MgFe₂O₄ [No. 63]
functional: HSE06
calculated minimum vertical gap between the valence and conduction bands: 2.66 eV

Cs2HgPtCl6 [I4/mmm]
functional: HSE06
calculated minimum vertical gap between the valence and conduction bands: 2.48 eV
calculated Eg (with SOC): 2.25 eV
calculated direct band gap with SOC: 2.30 eV

6H-A Ba₃NiSb₂O₉
functional: HSE06
calculated minimum vertical gap between the valence and conduction bands: 4.38 eV
calculated Eg (with SOC): 4.38 eV

Cs₃RbCu₂As₂ [No. 6]
functional: HSE06
calculated minimum vertical gap between the valence and conduction bands: 1.69 eV
calculated Eg (with SOC): 1.53 eV

Mg₄Te₃S [No. 115]
functional: HSE06
calculated minimum vertical gap between the valence and conduction bands: 2.99 eV

PbAl2S4 [Cccm]
functional: HSE06
calculated minimum vertical gap between the valence and conduction bands: 3.48 eV
calculated Eg (with SOC): 2.88 eV

Na3Ac3US8 [R-3m]
functional: HSE06
calculated minimum vertical gap between the valence and conduction bands: 2.71 eV

InAlSb₂ [No. 115]
functional: HSE06
calculated minimum vertical gap between the valence and conduction bands: 1.20 eV
calculated Eg (with SOC): 0.96 eV
crystal density: 4.99 g/cm³
energy relative to competing phases: 10 meV per atom

Ba₄GeSI₂ [No. 10]
functional: HSE06
calculated minimum vertical gap between the valence and conduction bands: 0.31 eV
calculated Eg (with SOC): 0.30 eV
calculated direct band gap with SOC: 0.30 eV

spinel ZnGa₂O₄ [No. 227]
functional: HSE06
calculated minimum vertical gap between the valence and conduction bands: 4.61 eV
calculated Eg (with SOC): 4.40 eV

Li₂NiW₂O₈ [No. 2]
functional: r2SCAN+U
calculated minimum vertical gap between the valence and conduction bands: 3.75 eV
calculated Eg (with SOC): 3.69 eV

Na₃PrI₆ [No. 5]
functional: HSE06
remark: 4f levels left out
calculated minimum vertical gap between the valence and conduction bands: 4.15 eV
calculated Eg (with SOC): 3.72 eV
calculated direct band gap with SOC: 3.97 eV